Within DFT (r2SCAN), Al on the Si site (next to 2 Ge and 2 Si) in ordered Ge0.375Si0.625 [P-4m2] (1 of 20 replaced) is found to have a lattice parameter a of 3.903 angstrom, a unit-cell edge length c of 11.12 angstrom, a mean distance between the dopant and its 4 nearest neighbours of 2.451 angstrom and a per-atom volume change ΔV/V0 of 0.775 %.
Nb3MoTe8 [Pm] was studied in r2SCAN+rVV10, where its density of states at the Fermi level with spin-orbit coupling equals 0.21 per eV per atom.